DFT results

Ag1.5Cu0.5ZnSiS4 in Pc, random alloy
functional: HSE06
computed Eg^SOC: 2.91 eV
computed minimum direct band gap: 3.03 eV
computed bowing parameter b of the energy gap: 0.41 eV

orthorhombic As₄Ir₃Sr₂ in Fmmm, no. 69
functional: r2SCAN
computed Eg^SOC: 0.00 eV

tetragonal Ba₂CuIrN in P4/mmm, no. 123
functional: r²SCAN+rVV10
computed Eg^SOC: 0.00 eV

orthorhombic Co₂Sc₂Sn in Immm, no. 71
functional: r2SCAN
computed Eg^SOC: 0.00 eV

rhombohedral Hg₂InLi₈ in R-3m, no. 166
functional: r2SCAN
computed Eg^SOC: 0.00 eV

rhombohedral Ba₃N₉U₄ in R-3m, no. 166
functional: r2SCAN
computed Eg^SOC: 0.00 eV

monoclinic CrTe₄Ti₂ in C2/m, no. 12
functional: r2SCAN
computed Eg^SOC: 0.00 eV

monoclinic AgAu₂RhSr₈ in P2/m, no. 10
functional: r2SCAN
computed Eg^SOC: 0.00 eV

CaEuFeSbO6 in Pm
functional: r²SCAN+U
computed Eg^SOC: 0.00 eV

Ni2PdPtSi2 in P4mm
functional: HSE06
computed Eg^SOC: 0.00 eV

orthorhombic Au₂CuSc in Pmmn, no. 59
functional: r2SCAN
computed Eg^SOC: 0.00 eV

rhombohedral Ag₃CaTe₃ in R-3, no. 148
functional: HSE06
computed Eg^SOC: 0.00 eV

Ba2SrSb2 in P4/mbm
functional: r²SCAN+rVV10
computed Eg^SOC: 0.00 eV

ZrSe₁.₈₇₅S₁.₁₂₅ in P2₁/m, no. 11, configurationally random alloy
functional: HSE06
computed Eg^SOC: 1.42 eV
computed minimum direct band gap: 1.60 eV
computed bowing parameter b of the energy gap: 0.43 eV

Fe4Pt5Zn in P4/mmm
functional: r2SCAN
computed Eg^SOC: 0.00 eV

rhombohedral Ge₈SeTe₇ in R3m, no. 160
functional: HSE06
computed Eg^SOC: 0.53 eV

tetragonal CrPt₆Sn in P4/mmm, no. 123
functional: r2SCAN
computed Eg^SOC: 0.00 eV

In₀.₃₇₈Al₀.₆₂₂As in F-43m, no. 216, configurationally random alloy
functional: HSE06
computed Eg^SOC: 1.76 eV
computed bowing parameter b of the energy gap: 0.53 eV

tetragonal RuV₂W in P4/mmm, no. 123
functional: r2SCAN
computed Eg^SOC: 0.00 eV

monoclinic Au₁₁CuLa in C2/m, no. 12
functional: r2SCAN
computed Eg^SOC: 0.00 eV

Y3IrPdAgIn3 in P-6
functional: r2SCAN
computed Eg^SOC: 0.00 eV

PtSnTe4 in P2/m
functional: HSE06
computed Eg^SOC: 0.00 eV

tetragonal AuCaCuGa₂ in I-4m2, no. 119
functional: r2SCAN
computed Eg^SOC: 0.00 eV

Cu₁.₅Ag₀.₅O in Pn-3m, no. 224, configurationally random alloy
functional: HSE06
computed Eg^SOC: 1.55 eV
computed bowing parameter b of the energy gap: 0.86 eV